Calculated properties

Li₄TiS₄ [I4̄2m, tetragonal]
functional: PBEsol
lowest Γ-point phonon frequency excluding acoustic modes (imaginary reported as negative): 109.2 1/cm

Ca₂PdAu [Fm3̄m, cubic], +1% equibiaxial strain in (110)
functional: PBEsol
lowest Γ-point phonon frequency excluding acoustic modes (imaginary reported as negative): 49.59 1/cm

hexagonal diamond Si [P6₃/mmc, hexagonal], +0.75% equibiaxial strain in (0001)
functional: r2SCAN
lowest Γ-point phonon frequency excluding acoustic modes (imaginary reported as negative): 110.3 1/cm
average lattice thermal conductivity at 300 K: 124.0 W/(m·K)
phonon thermal conductivity κph in the plane normal to c at 300 K: 129.2 W/(m·K)
κL,c(300 K): 113.8 W/(m·K)
Tr(κL)/3 at 300 K with zero isotopic mass variance: 132.1 W/(m·K)
experiment: unstrained Si (diamond cubic, Fd-3m): thermal conductivity = 150 W/(m K) (300 K); unstrained Si (diamond, Fd-3m): thermal conductivity = 1.5 W/(cm K)

Ag4Al3 [Immm], -2% biaxial strain in the (001) plane
functional: PET-MAD-S 1.6 (machine-learned potential)
lowest Γ-point phonon frequency excluding acoustic modes (imaginary reported as negative): 52.23 1/cm

Fe₄CoPd₂Ni [P4/mmm, tetragonal]
functional: MACE-MPA-0 (machine-learned potential)
lowest Γ-point phonon frequency excluding acoustic modes (imaginary reported as negative): 95.80 1/cm

LiPF₆ [Fm3̄m, cubic]
functional: HSE06
lowest Γ-point phonon frequency excluding acoustic modes (imaginary reported as negative): -40.58 1/cm

Sn4TiS4Se6 [P3m1], +0.75% biaxial strain in the (0001) plane
functional: r2SCAN+D3(BJ)
lowest Γ-point phonon frequency excluding acoustic modes (imaginary reported as negative): 13.15 1/cm

ScNbCo4 [F-43m], +1% biaxial strain in the (110) plane
functional: PBEsol
lowest Γ-point phonon frequency excluding acoustic modes (imaginary reported as negative): 75.62 1/cm

Ag3Ga [Pm-3m], -1.6% biaxial strain in the (111) plane
functional: PBEsol
lowest Γ-point phonon frequency excluding acoustic modes (imaginary reported as negative): 89.12 1/cm

ZnTe [P6₄22, hexagonal]
functional: BEEF-vdW
lowest Γ-point phonon frequency excluding acoustic modes (imaginary reported as negative): -29.83 1/cm

PtZn2Ga [P63/mmc]
functional: HSE06
lowest Γ-point phonon frequency excluding acoustic modes (imaginary reported as negative): 54.18 1/cm

SnSbTe₃ [P2₁/m, monoclinic], keeping the GeSbTe₃ lattice
functional: rVV10
lowest Γ-point phonon frequency excluding acoustic modes (imaginary reported as negative): 30.70 1/cm

TiPSe [Immm, orthorhombic], keeping the ZrPSe lattice
functional: r2SCAN
lowest Γ-point phonon frequency excluding acoustic modes (imaginary reported as negative): 113.5 1/cm

NaAuF6 [R-3m], at 1.5 GPa
functional: AM05
lowest Γ-point phonon frequency excluding acoustic modes (imaginary reported as negative): -78.58 1/cm

Li₃Te₂ [P4mm, tetragonal]
functional: SevenNet-0 (machine-learned potential)
lowest Γ-point phonon frequency excluding acoustic modes (imaginary reported as negative): 66.54 1/cm

Al₅P₄Sb [R3m, rhombohedral], +1% equibiaxial strain in (0001)
functional: r2SCAN
lowest Γ-point phonon frequency excluding acoustic modes (imaginary reported as negative): 54.19 1/cm
average lattice thermal conductivity at 300 K: 35.71 W/(m·K)
phonon thermal conductivity κph in the plane normal to c at 300 K: 47.43 W/(m·K)
Tr(κL)/3 at 300 K with zero isotopic mass variance: 36.01 W/(m·K)